Simulation summary

Compound  Symmetry  Functional  Result
lanthanum copper oxyselenide (LaCuOSe)  P4/nmm  r²SCAN  frequency-pressure slope of the highest phonon mode 3.5 cm-1/GPa; mode Grüneisen parameter γ of the highest optical phonon 0.63; minimum mode Grüneisen parameter for frequencies at or above 50 cm-1 0.63; B0 81 GPa
D019 MoCo₃  P6₃/mmc  r²SCAN  frequency-pressure slope of the highest phonon mode 2.4 cm-1/GPa; mode Grüneisen parameter γ of the highest optical phonon 1.90; minimum mode Grüneisen parameter for frequencies at or above 50 cm-1 0.6; B0 227 GPa
vanadium(II) sulfide (VS)  P6₃/mmc  r²SCAN  frequency-pressure slope of the highest phonon mode 5.2 cm-1/GPa; mode Grüneisen parameter γ of the highest optical phonon 1.42; minimum mode Grüneisen parameter for frequencies at or above 50 cm-1 1.28; B0 96 GPa
Ag3AsS4  I-42m  r²SCAN  frequency-pressure slope of the highest phonon mode 7.1 cm-1/GPa; mode Grüneisen parameter γ of the highest optical phonon 1.12; minimum mode Grüneisen parameter for frequencies at or above 50 cm-1 0.96; B0 57 GPa
Sc2Se2S  C2/m  r²SCAN  frequency-pressure slope of the highest phonon mode 4.0 cm-1/GPa; mode Grüneisen parameter γ of the highest optical phonon 0.69; minimum mode Grüneisen parameter for frequencies at or above 50 cm-1 0.35; B0 55 GPa
B11 ZrAg  P4/nmm  r²SCAN  frequency-pressure slope of the highest phonon mode 2.7 cm-1/GPa; mode Grüneisen parameter γ of the highest optical phonon 1.46; minimum mode Grüneisen parameter for frequencies at or above 50 cm-1 1.46; B0 115 GPa
TaMnP  Pnma  r²SCAN  frequency-pressure slope of the highest phonon mode 3.0 cm-1/GPa; mode Grüneisen parameter γ of the highest optical phonon 1.46; minimum mode Grüneisen parameter for frequencies at or above 50 cm-1 1.15; B0 199 GPa
strontium yttrium niobate (Sr₂YNbO₆)  P2₁/c  r²SCAN  frequency-pressure slope of the highest phonon mode 5.6 cm-1/GPa; mode Grüneisen parameter γ of the highest optical phonon 1.06; minimum mode Grüneisen parameter for frequencies at or above 50 cm-1 0.36; B0 148 GPa
LaNi₂P₂  I4/mmm  r²SCAN  frequency-pressure slope of the highest phonon mode 3.9 cm-1/GPa; mode Grüneisen parameter γ of the highest optical phonon 1.18; B0 98 GPa
Hf2CP  P63/mmc  r²SCAN  frequency-pressure slope of the highest phonon mode 3.5 cm-1/GPa; mode Grüneisen parameter γ of the highest optical phonon 1.26; minimum mode Grüneisen parameter for frequencies at or above 50 cm-1 1.14; B0 191 GPa
In2(CN2)3  R-3c  r²SCAN  frequency-pressure slope of the highest phonon mode 10.8 cm-1/GPa; mode Grüneisen parameter γ of the highest optical phonon 0.33; minimum mode Grüneisen parameter for frequencies at or above 50 cm-1 -4.1; B0 68 GPa
ferric niobate (FeNbO₄)  C2/m  r²SCAN+U  frequency-pressure slope of the highest phonon mode 5.4 cm-1/GPa; mode Grüneisen parameter γ of the highest optical phonon 1.09; minimum mode Grüneisen parameter for frequencies at or above 50 cm-1 -1.53; B0 177 GPa